I41/a SrWO4(112)/Fm-3m SnTe(111); r2SCAN+rVV10; work of separation W_sep: 0.34 J/m^2; shortest nearest-neighbour distance across the interface: 2.39 Å; interface dipole (ID): -0.19 eV
P4/mmm TiAlN2(001) [rock salt (100)]/Pa-3 CuS2(100); r2SCAN+rVV10; work of separation W_sep: 2.14 J/m^2; shortest nearest-neighbour distance across the interface: 2.44 Å; Φ(TiAlN2) − Φ(CuS2): -3.69 eV
Fm-3m Au(110)/P63/mmc Mg3BN3(10-12); r2SCAN+rVV10 (remark: this method failed a lab check: work of separation); work of separation W_sep: 1.80 J/m^2
R3m InGaZnO4(11-20)/I4mm Pb2ZrTiO6(110) [perovskite (100)]; r2SCAN+rVV10; work of separation W_sep: 1.99 J/m^2; shortest nearest-neighbour distance across the interface: 1.98 Å; interface dipole (ID): 0.52 eV
P2/c ZnWO4(010)/Pbcn MgNb2O6(010); r2SCAN+rVV10; work of separation W_sep: 1.85 J/m^2; shortest nearest-neighbour distance across the interface: 2.07 Å; interface dipole (ID): -0.414 eV
Pm-3m CoGa(110) on Fm-3m Pd(110); r2SCAN+rVV10; work of separation W_sep: 3.75 J/m^2; shortest nearest-neighbour distance across the interface: 2.58 Å; Φ(CoGa) − Φ(Pd): 0.120 eV
Pnnm FeP2(001)/P63/mmc WSe2(0001); r2SCAN+rVV10; work of separation W_sep: 0.689 J/m^2; shortest nearest-neighbour distance across the interface: 2.46 Å; interface dipole (ID): 0.442 eV
Pnma GdAlO3(100)/Fm-3m CsF(110); r2SCAN+rVV10; work of separation W_sep: 0.94 J/m^2; shortest nearest-neighbour distance across the interface: 2.16 Å; interface dipole (ID): 2.52 eV
Bi(0001) on PbWO4(001) (scheelite structure); r2SCAN+rVV10 (remark: this method failed a lab check: a work of adhesion's change between two substrates); work of separation W_sep: 0.320 J/m^2; interfacial work of adhesion (bounded above by 2γ of the metal): 0.322 J/m^2
P63/mmc BaNiO3(11-20)/P21/c Ag2SiS3(001); r2SCAN+rVV10; work of separation W_sep: 0.638 J/m^2; shortest nearest-neighbour distance across the interface: 2.26 Å; interface dipole (ID): -0.766 eV
P4/mmm FePt(101)/R-3m MgB9N(0001); r2SCAN+rVV10 (remark: this method failed a lab check: work of separation); work of separation W_sep: 4.23 J/m^2
P-31m BaSb2O6(11-20)/C2/m Ga2O3(100); r2SCAN+rVV10; work of separation W_sep: 1.46 J/m^2; shortest nearest-neighbour distance across the interface: 1.89 Å; interface dipole (ID): 0.0757 eV
I4/mmm ZrAl3(001) on R-3m CuAlO2(01-12); r2SCAN+rVV10 (remark: this method failed a lab check: work of separation); work of separation W_sep: 1.67 J/m^2
P63/mmc Ru(10-10)/P4mm PbTiO3(100); r2SCAN+rVV10 (remark: this method failed a lab check: work of separation); work of separation W_sep: 2.07 J/m^2
P42/mnm RuO2(110) on I-42m Ag2BaGeS4(001); r2SCAN+rVV10 (remark: this method failed a lab check: work of separation); work of separation W_sep: 1.07 J/m^2
I4/mmm Ca4P2O(110)/F-43m BeTe(110); r2SCAN+rVV10; work of separation W_sep: 0.703 J/m^2; shortest nearest-neighbour distance across the interface: 2.03 Å; interface dipole (ID): -2.04 eV
P21/m Bi2In4S9(001)/F-43m AlSb(110); r2SCAN+rVV10; work of separation W_sep: 0.790 J/m^2; shortest nearest-neighbour distance across the interface: 2.30 Å; interface dipole (ID): -0.404 eV
P-6m2 WC(11-20)/Pnma NiSi(001), fit 4; r2SCAN+rVV10; work of separation W_sep: 4.79 J/m^2; shortest nearest-neighbour distance across the interface: 1.93 Å; Φ(WC) − Φ(NiSi): 0.292 eV
P63/mmc MoTe2(0001)/P6322 CaTa4O11(11-20); r2SCAN+rVV10; work of separation W_sep: 0.33 J/m^2; shortest nearest-neighbour distance across the interface: 3.01 Å; interface dipole (ID): -1.62 eV
Fm-3m Ca(100) on I-42d MgGeP2(110); r2SCAN+rVV10 (remark: this method failed a lab check: work of separation); work of separation W_sep: 1.70 J/m^2
F-43m InAs(110)/F-43m GaSb(110); r2SCAN+rVV10; ideal work of separation: 1.39 J/m^2; smallest atom-to-atom distance between the two slabs: 2.46 Å; interfacial dipole step Δ_dip: 0.02 eV
Fd-3m Si(110)/Pn-3m Cu2O(110), fit 2; r2SCAN+rVV10; work of separation W_sep: 2.12 J/m^2; shortest nearest-neighbour distance across the interface: 1.68 Å; interface dipole (ID): -0.429 eV
P63mc CuI(10-10) on Pnma SrCaSi(001); r2SCAN+rVV10; work of separation W_sep: 1.14 J/m^2; shortest nearest-neighbour distance across the interface: 2.20 Å; interface dipole (ID): 1.34 eV
Fm-3m Cu(111)/Fm-3m MnO(100); r2SCAN+rVV10 (remark: this method failed a lab check: work of separation); work of separation W_sep: 1.42 J/m^2